## amorphous Co-Fe-B-Si-Nb (36 at.% Fe, 19.2 at.% B, 4.8 at.% Si and 4 at.% Nb, balance Co)
r2SCAN results
remark: a learned potential made the glass
mass density (ρ): 7.69 g/cm3